Compound & Symmetry & System & Theory & Remark & Result \\
\hline
KNa$_{2}$BiBr$_{6}$ & R3, No. 146 & +1.6% (0001) biaxial strain, out-of-plane dimension fixed & r2SCAN & - & theoretical band gap 3.99 eV \\
Na$_{2}$VOF$_{4}$ & C2/c, No. 15 & - & r2SCAN+U & - & rms displacement along one axis at 298 K (Na) 0.128 Å; rms displacement along one axis at 298 K (V) 0.098 Å; rms displacement along one axis at 298 K (O) 0.147 Å; rms displacement along one axis at 298 K (F) 0.125 Å \\
CsLiPuCl$_{6}$ & P$\bar{3}$1c, No. 163 & - & r2SCAN+rVV10 & - & nearest neighbours (Li–Cl) 2.56 Å; nearest neighbours (Pu–Cl) 2.60 Å; nearest neighbours (Cs–Cl) 3.42 Å \\
NiCu4Al5 & P4/mmm & - & LDA & - & density of states within about 0.2 eV of the Fermi level 0.229 states/eV per atom \\
hcp Ni & - & -2% (10$\bar{1}$0) biaxial strain & MACE-MPA-0 (machine-learned potential) & - & lowest optical phonon at the zone centre (negative if imaginary) 141.6 cm⁻¹ \\
Au$_{2}$Ge$_{3}$ & P6$_{3}$/mmc, No. 194 & - & r2SCAN & - & interband ε2 (3 eV) 9.3; interband ε2 (5 eV) 6.5 \\
amorphous Si80Y14Mg6 oxynitride with 50% N & - & - & r2SCAN+rVV10 & a learned potential made the glass & density 3.19 g/cm³ \\
BiIn2O3F3 & P21212 & (001) surface & r2SCAN+rVV10 & - & surface ionization energy 6.80 eV \\
Ag$_{3}$NbSeTe$_{3}$ & R3m, No. 160 & - & PBEsol & - & volume 30.3 Å³/atom \\
Ag$_{2}$CuBr$_{2}$Cl & Cmc2$_{1}$, No. 36 & - & r2SCAN+rVV10 & - & nearest neighbours (Cu–Cl) 2.28 Å; nearest neighbours (Cu–Br) 2.54 Å; nearest neighbours (Ag–Cl) 2.66 Å \\
Zr2NiZn6 & P-3m1 & - & r2SCAN & - & width of hyperbolic range 0.00 eV; mean interband ε2 from 800 to 2500 nm 50 \\
(10$\bar{1}$0)-oriented TbZnSn surface & P6$_{3}$/mmc, No. 194 & outermost layer 0.5 Tb (out of 2 Tb), subsurface Zn (out of ZnSn), Sn (out of ZnSn), 1.5 Tb (out of 2 Tb) and ZnSn & r2SCAN & - & work function 3.18 eV \\
Nb2Ni2GeSi & P4mm & - & MACE-MPA-0 (machine-learned potential) & - & lowest optical phonon at the zone centre (negative if imaginary) 111.0 cm⁻¹ \\
half-Heusler LiAuSb & - & - & r2SCAN & - & electrons per atom (filled shells, Au 5d) 9.7; band centre from the Fermi level (filled shells, Au 5d) -4.50 eV; electrons per atom (filled shells, Sb 5s) 1.7; band centre from the Fermi level (filled shells, Sb 5s) -9.54 eV; electrons per atom (filled shells, Sb 5p) 4.0; band centre from the Fermi level (filled shells, Sb 5p) -2.86 eV \\
Fe2AlB2 & P4/mbm & - & r2SCAN & - & plasma frequency 2.54 eV; rms Fermi velocity 4.59 ×10⁵ m/s; resistivity times mean free path 36.7 ×10⁻¹⁶ Ω m²; lowest plasma frequency 2.28 eV; highest plasma frequency 2.99 eV; resistivity times mean free path along best axis 28.9 ×10⁻¹⁶ Ω m² \\
SrIrBN & P4/nmm, No. 129 & - & r2SCAN & - & unscreened plasma energy of free electrons 5.22 eV; least unscreened plasma energy over polarisations 0.44 eV; lowest plasmon 3.19 eV; width of clear window above plasmon 0.00 eV; sunlight absorbed by an opaque piece 41 % \\
C$_{17}$H$_{21}$NO & P$\bar{1}$, No. 2 & - & r2SCAN+rVV10 & - & electrons per atom (filled shells, C 2p) 2.8; band centre from the valence band top (filled shells, C 2p) -5.08 eV; electrons per atom (filled shells, H 1s) 0.7; band centre from the valence band top (filled shells, H 1s) -5.51 eV; electrons per atom (filled shells, O 2p) 4.7; band centre from the valence band top (filled shells, O 2p) -3.49 eV \\
Cs$_{6}$TeI$_{2}$Br$_{2}$ & C2/m, No. 12 & - & r2SCAN+rVV10 & - & volume 58.6 Å³/atom \\
(10$\bar{1}$1)-oriented BiSb$_{2}$Te$_{4}$ surface & R$\bar{3}$m, No. 166 & outermost layer Te, subsurface Sb, Te and Bi & r2SCAN+rVV10 & - & outer atoms move out from slab middle (Te) -0.66 Å \\
LaZrCu & Cmcm, No. 63 & - & r2SCAN & - & states at the Fermi level per eV per atom of its element (La 5d) 1.00; states at the Fermi level per eV per atom of its element (La 4f) 0.11; states at the Fermi level per eV per atom of its element (Zr 4d) 1.02; states at the Fermi level per eV per atom of its element (Cu 3d) 0.12 \\
Li3Pm2TmSe6 & C2/m & - & r2SCAN & - & electron mass (along b) 0.42 m_e; electron mass (along a) 0.42 m_e; electron mass (normal to the ab plane) 0.53 m_e \\
crystalline W$_{3}$V gate electrode on amorphous Al$_{2}$O$_{3}$, interfacial oxygen 2 nm⁻² & - & - & r2SCAN & a learned potential made the glass & work function of the parted electrode 4.849 eV; unrelaxed work of separation 1.812 J/m² \\
rutile GeO$_{2}$ & P4$_{2}$/mnm, No. 136 & F-N pair ($\mathrm{F_{O}}$–$\mathrm{N_{O}}$) & HSE06 & F_O–N_O(+4) may not be converged & transition level above valence band (+4/+1) 0.15 eV; transition level below conduction band (+4/+1) 3.59 eV \\
TiNiCuAl & F$\bar{4}$3m, No. 216 & at 12 GPa & PET-OMAD-S (machine-learned potential) & - & lowest optical phonon at the zone centre (negative if imaginary) 151.2 cm⁻¹ \\